Calculated properties

## NaNbO3 (R3c, no. 161), holes in the valence band
HSE06 with spin–orbit coupling results
Seebeck coefficient (1e+18 cm⁻³ doping, 300 K): 814 μV K⁻¹
Seebeck coefficient (1e+19 cm⁻³ doping, 300 K): 615 μV K⁻¹
Seebeck coefficient (1e+20 cm⁻³ doping, 300 K): 417 μV K⁻¹
Seebeck coefficient (1e+21 cm⁻³ doping, 300 K): 221 μV K⁻¹

## TiWCoAg (Pm, no. 6)
r²SCAN results
bulk modulus B0: 170 GPa

## Y3Ti4O12 (Pnma, no. 62)
r2SCAN+U results
energy above hull (E_hull): 0.0 meV per atom
theoretical density: 4.95 g/cm³

## C8H16N2O2S2 (P2_1/c, no. 14)
r2SCAN+rVV10 results
hole effective mass along a: 4.6 m₀
effective mass of holes in the b direction: 7.6 m₀

## Ni3Sn (P6_3/mmc, no. 194)
HSE results
D(E) averaged from about 0.2 eV below to about 0.2 eV above EF: 0.319 states/eV per atom

## La2Ru3IrGe4 (P-4m2)
r²SCAN results
Ir 5d orbital occupancy per atom: 8.0
iridium 5d band centre (filled states only, Fermi level at zero): -3.16 eV
Ge 4s orbital occupancy per atom: 1.3
germanium 4s band centre (filled states only, Fermi level at zero): -9.33 eV
Ge 4p orbital occupancy per atom: 2.7
germanium 4p band centre (filled states only, Fermi level at zero): -3.55 eV

## ordered In0.5Al0.5As (R3m, no. 160), v_As center, site 3a at 0 0 0.62
r2SCAN+rVV10 with HSE06 band edges results
emission FWHM at 300 K for hole capture in charge state -1: 0.33 eV

## Ni2VO2(BO3) (P2_12_12, no. 18)
r2SCAN+U results
net spin moment: 0.00 μB per atom

## Sr2CrRuO6 (C2/m, no. 12)
r2SCAN+U results
electron effective mass m*: 1.80 m₀

## Lu2O3 (Ia-3), O vacancy
HSE results
(2+/+) charge transition level above the VBM: 2.80 eV
(2+/+) charge transition level below the CBM: 2.56 eV
(+/0) charge transition level above the VBM: 3.85 eV
donor ionization energy (+/0): 1.51 eV

## TiWNbC3 (P3m1, no. 156)
PBEsol+DMFT results
long-time d-shell moment in the paramagnet (maximum over sites): 0.066 Bohr magnetons
largest instantaneous d-shell magnetic moment: 1.649 Bohr magnetons
m*/m_band: 1.040

## Hf5MnFe4 (P4/mmm, no. 123)
r²SCAN results
manganese electric field gradient (Vzz): -0.69 ×10²¹ V/m²
(Vxx − Vyy)/Vzz at the Mn site: 0.00
modulus of the manganese nuclear quadrupole coupling e²Qq/h: 5.50 MHz
highest nuclear quadrupole resonance frequency of manganese: 1.65 MHz